DFT results

crystal  symmetry  system  theory  result
CdSnF6  R-3  interstitial F, in the growth that favours it most  r2SCAN with HSE06 band edges  formation energy with Fermi level at valence band top (charge +1) 0.79 eV; formation energy with Fermi level at valence band top (charge 0) 2.06 eV; formation energy with Fermi level at valence band top (charge -1) 4.46 eV
monoclinic InMgCuTe3  Cm, No. 8  electrons as charge carriers  HSE06 with spin–orbit coupling  highest power factor over relaxation time (with a coefficient of at least 100 microvolt per K, 300 K) 3.2 ×10¹⁰ W/(m K² s)